Simulation summary

With DFT-LDA, we obtain for AuCu3-type ScIn3 in Pm-3m a unit cell volume (4 atoms) of 85.16 Å³. With HSE06 hybrid DFT, we obtain for Y3Cu4Al2 in C2/m a unit cell volume of 350.3 Å³, a number of atoms in the cell of 18 and a volume per atom of 19.46 Å³. With HSE06 hybrid DFT, we obtain for Mg3HgZn4Se8 in P3m1 a unit cell volume of 401.4 Å³, a number of formula units Z of 1 and a volume per atom of 25.08 Å³. With BEEF-vdW, we obtain for KRb3Tl4S4 in P3m1 a unit cell volume (12 atoms) of 441.3 Å³. Calculations on trigonal Ga3AlPAs3 in P3m1, No. 156 with GGA-PBEsol yield a unit cell volume (8 atoms) of 176.7 Å³. With r2SCAN meta-GGA, we obtain for hexagonal Au2Mg in P63/mmc, No. 194 a unit cell volume of 104.3 Å³ and a number of formula units Z of 2. With PET-OMAD-S (machine-learned potential), we obtain for cinnabar-type CdTe in P3221 a unit cell volume of 182.4 Å³ and a number of atoms in the cell of 6. With HSE06 hybrid DFT, we obtain for BaSr2In3Sn3H3 in R3 a unit cell volume (hexagonal axes) of 916.6 Å³, a number of formula units Z of 3 and a volume per atom of 25.46 Å³. With PET-MAD-S 1.6 (machine-learned potential), we obtain for cubic Cs2GeF6 in Fm-3m, No. 225 a unit cell volume (Z = 4) of 723.2 Å³ and a volume per atom of 20.09 Å³. With PBE+U, we obtain for Eu2PrZn2Al10 in Imm2 a unit cell volume of 623.4 Å³ and a number of formula units Z of 2. With PET-MAD-S 1.6 (machine-learned potential), we obtain for trigonal Sc3Cu2 in P-3m1, No. 164 a unit cell volume of 97.73 Å³, a number of atoms in the cell of 5 and a volume per atom of 19.55 Å³. With r2SCAN meta-GGA, we obtain for KOCN in R3m a unit cell volume (hexagonal axes, 12 atoms) of 237.5 Å³. With r2SCAN meta-GGA, we obtain for hexagonal CaAs in P-62m, No. 189 a unit cell volume (12 atoms) of 316.3 Å³. With r2SCAN meta-GGA, we obtain for monoclinic NaSrCd2GeBi in P21/m, No. 11 a unit cell volume (12 atoms) of 328.3 Å³ and a volume per atom of 27.36 Å³. Calculations on MnFeIrO6 in P-31c with r2SCAN meta-GGA yield a unit cell volume (Z = 2) of 176.2 Å³. Calculations on InAl2NSb2 in I-4m2 with DFT-LDA yield a unit cell volume (Z = 2) of 260.8 Å³. Calculations on orthorhombic ZnSiAsP in I212121, No. 24 with r2SCAN+rVV10 yield a unit cell volume (16 atoms) of 319.4 Å³. Calculations on GaAlO3 in R3 with MACE-MPA-0+D3(BJ) (machine-learned potential) yield a unit cell volume (hexagonal axes) of 550.6 Å³ and a number of formula units Z of 12. Calculations on tetragonal Pb2SnTiO6 in P4/mmm, No. 123 with DFT-LDA yield a unit cell volume of 125.0 Å³, a number of formula units Z of 1 and a volume per atom of 12.50 Å³. With PET-OMat-S (machine-learned potential), we obtain for orthorhombic AlS in Pnnm, No. 58 a unit cell volume (Z = 4) of 189.6 Å³. With SevenNet-l3i5+D3(BJ) (machine-learned potential), we obtain for rhombohedral As3SbSe2Te4 in R3m, No. 160 a unit cell volume (hexagonal axes) of 772.2 Å³, a number of atoms in the cell of 30 and a volume per atom of 25.74 Å³. With PBE+U, we obtain for monoclinic Li7Co3Mn2O12 in C2/m, No. 12 a unit cell volume (48 atoms) of 400.8 Å³. With GGA-PBEsol, we obtain for monoclinic V3Si5Ge in C2, No. 5 a unit cell volume (18 atoms) of 231.0 Å³. Calculations on monoclinic SrTa2Sb2O11 in Cm, No. 8 with r2SCAN meta-GGA yield a unit cell volume of 495.4 Å³ and a number of formula units Z of 2.